First-principles data

HfNb<sub>2</sub>Zn<sub>6</sub> in R-3m by r2SCAN meta-GGA -> EFG V<sub>zz</sub> (Hf) -40.8 ×10²¹ V/m², η of the EFG at Hf 0.00, absolute value of the nuclear quadrupole coupling constant of hafnium 3327 MHz, Hf NQR frequency ν<sub>NQR</sub> (highest line) 713 MHz, EFG V<sub>zz</sub> (Nb) -18.8 ×10²¹ V/m², η of the EFG at Nb 0.00
ZnGa<sub>2</sub>O<sub>4</sub>(100) (Fd-3m)/ZnRh<sub>2</sub>O<sub>4</sub>(100) (Fd-3m) by r2SCAN+rVV10 -> shortest interfacial contact distance 1.97 angstrom, interfacial dipole 0.453 eV
strontium scandate (SrSc<sub>2</sub>O<sub>4</sub>) in Cmcm by r2SCAN meta-GGA -> cell volume per atom 12.6 A^3/atom
Cu9Au2Zn in P4/mmm by r2SCAN meta-GGA -> worst-axis ρ<sub>0λ</sub> 8.52 ×10⁻¹⁶ Ω m²
PtCu<sub>2</sub>Al in P4/mmm by DFT-LDA -> E<sub>form</sub> -0.49 eV/atom
Y3In3TiSe8 in R-3m by r2SCAN+rVV10 -> g(E<sub>F</sub>) 0.071 per eV per atom
Sr<sub>2</sub>PtGa in P2<sub>1</sub>/m by r2SCAN meta-GGA -> computed VBM–CBM gap 0.00 eV
TlCdSeCl in P3m1 by r2SCAN+rVV10 -> electron mass m* in the basal (ab) plane 0.20 m₀, electron mass parallel to the c-axis 0.46 m₀
CuAu-I ordered In<sub>0.5</sub>Ga<sub>0.5</sub>As in P-4m2, gallium antisite on the indium site, in the growth that favours it most by r2SCAN+rVV10 with HSE06 band edges -> formation energy at the VBM for charge state 0 -0.01 eV
SrAg2SnSeS3 in P1 by r2SCAN and r2SCAN+rVV10 (remark: signs depend on the cell's orientation) -> optical-phonon contribution to the Pockels tensor element r<sub>43</sub> -2.29 pm/V, optical-phonon contribution to the Pockels tensor element r<sub>32</sub> -1.29 pm/V, optical-phonon contribution to the Pockels tensor element r<sub>53</sub> -1.73 pm/V, optical-phonon contribution to the Pockels tensor element r<sub>11</sub> 1.43 pm/V, optical-phonon contribution to the Pockels tensor element r<sub>62</sub> -1.37 pm/V, optical-phonon contribution to the Pockels tensor element r<sub>22</sub> 1.41 pm/V
CaAu<sub>12</sub> in I4/mmm by r2SCAN meta-GGA -> bulk elastic modulus 124 GPa
Ca<sub>2</sub>MgWN<sub>4</sub> in Pmn2<sub>1</sub> by r2SCAN shifted to the HSE06 gap -> refractive index n<sub>a</sub> at 589 nm 2.31, refractive index n<sub>b</sub> at 589 nm 2.29, refractive index at 589 nm for light polarized along c 2.28
RbGaH2AsO4F3 in C2/c, holes by r2SCAN with spin–orbit coupling (remark: The holes are so heavy that they may hop rather than move in bands, which the calculation assumes) -> S (600 K, doping 1e+18 cm⁻³) 830 μV K⁻¹, S (600 K, doping 1e+19 cm⁻³) 632 μV K⁻¹, S (600 K, doping 1e+20 cm⁻³) 433 μV K⁻¹, S (600 K, doping 1e+21 cm⁻³) 234 μV K⁻¹
TaPt<sub>3</sub> in Pmmn, at 600 K by r2SCAN meta-GGA -> median mean free path Λ of thermal energy carriers 5.3 nm, median group velocity of heat-carrying phonons 1.7 km s⁻¹, median relaxation time of heat-carrying phonons 3.9 ps
HfSiAs in P4/nmm by r2SCAN meta-GGA -> modulus of elasticity in shear 86.5 GPa, E 213 GPa, Poisson's ratio ν 0.23, ρ<sub>calc</sub> 8.82 g/cm^3, modulus of hydrostatic compression 131 GPa, universal elastic anisotropy (A<sub>U</sub>) 0.37
stannite silver zinc tin sulfide, neutral vacant zinc site, Zn-rich by r2SCAN meta-GGA -> E<sub>form</sub> 3.24 eV
Pr<sub>2</sub>Ni<sub>2</sub>In in P4/mbm by r2SCAN meta-GGA (remark: metallic, and in good metals electrons carry most of the heat) -> electron thermal conductivity k<sub>e</sub> at room temperature (WF law) 15 W/(m K), ratio of bulk modulus to shear modulus 2.38, speed of sound (longitudinal) 3.85 km s⁻¹, transverse speed of sound 2.00 km s⁻¹, average speed of sound 2.24 km s⁻¹, Debye temperature (Θ<sub>D</sub>) 238 K, lower limit of lattice thermal conductivity 0.56 W/(m K)
Mg<sub>2</sub>GaCr<sub>3</sub>S<sub>8</sub> in R-3m by r2SCAN shifted to the HSE06 gap -> refractive index extrapolated to infinite wavelength 2.63, high-frequency dielectric constant ε<sub>∞</sub> 6.91, refractive index at a wavelength of 589 nm 2.89, static electronic birefringence 0.027, 589 nm birefringence 0.041, lowest photon energy with direct absorption coefficient α<sub>dir</sub> ≥ 1 μm⁻¹ 2.68 eV
Cu(100) (Fm-3m)/TaP(001) (I4<sub>1</sub>md), coincidence cell 3 by r2SCAN+rVV10 -> shortest interfacial contact distance 2.47 angstrom, Φ(film) − Φ(substrate) 0.0977 eV
CeNi(PO<sub>4</sub>)<sub>2</sub> in P-3m1 by HSE06 hybrid DFT -> computed smallest direct gap 2.28 eV
ScCo<sub>8</sub> in I4/mmm by r2SCAN meta-GGA -> magnetic moment 1.46 μ_B/atom
Li3Ir in Pnma, (031) surface by r2SCAN meta-GGA -> surface energy σ 0.60 J m⁻²
Ba<sub>3</sub>YAl<sub>2</sub>O<sub>8</sub> in P2/c by HSE06 hybrid DFT -> computed VBM–CBM gap 2.32 eV
rock salt hafnium nitride by BEEF-vdW, with its ensemble's spread -> E<sub>form</sub> -1.60 eV/atom [measured: formation enthalpy -369.4 kJ/mol (NaCl type)]
ordered In<sub>1.5</sub>Al<sub>0.5</sub>O<sub>3</sub> in R-3, at 300 K by r2SCAN meta-GGA -> lattice thermal conductivity 13 W/(m K), phonon thermal conductivity of the isotopically pure crystal 13 W/(m K), lattice thermal conductivity at a grain size of 100 nm 6.0 W/(m K), phononic thermal diffusivity 4.8 mm²/s, heat capacity at constant volume (C<sub>v</sub>) 2.67 MJ/(m³ K), heat-capacity-weighted anharmonic phonon linewidth as a percentage of frequency 1.7
CrNiGe in P-62m by r2SCAN with spin–orbit coupling -> Ni orbital moment for magnetization along the c axis 0.010 Bohr magnetons
CaTi<sub>2</sub>O<sub>5</sub> in Pbam by r2SCAN meta-GGA -> E above hull 0.0 meV per atom, cohesive energy E<sub>c</sub> 6.62 eV/atom, ρ<sub>calc</sub> 3.80 g/cm^3
CuPtF<sub>6</sub> in P-1 by r2SCAN meta-GGA -> E above hull 0.0 meV per atom, cohesive energy E<sub>c</sub> 3.51 eV/atom, ρ<sub>calc</sub> 6.40 g/cm^3, ΔH<sub>f</sub> (incl. SOC) -1.672 eV/atom
Ag3Cu3P2S8 in P1 by DD-RSH-CAM with spin-orbit coupling -> computed bandgap difference (lowest direct − fundamental, DD-RSH-CAM) 0.17 eV
BaLu<sub>2</sub>O<sub>4</sub> in Pnma by r2SCAN+rVV10 -> magnetic moment 0.00 μ_B/atom
Ni<sub>2</sub>RhGe in P4/mmm by r2SCAN meta-GGA -> saturation magnetic polarisation J<sub>s</sub> 0.23 T, spin polarization at the Fermi level -27 %
orthorhombic yttrium fluoride in Pnma by r2SCAN meta-GGA -> magnetic moment 0.00 μ_B/atom